{"formula": "FeNi2W", "sg": "P4/mmm, No. 123", "xc": "PBEsol", "crystal density [g/cm³]": 12.99, "average nearest-neighbour interatomic distance [angstrom]": 2.468, "average distance from Fe to its 12 nearest neighbors [angstrom]": 2.530, "average distance from Ni to its 12 nearest neighbors [angstrom]": 2.530}
{"formula": "a-Fe68Sc7B25 (at.%)", "xc": "r2SCAN", "remark": "a learned potential made the glass", "mass per unit volume [g/cm³]": 6.681, "formation energy [eV/atom]": -0.031}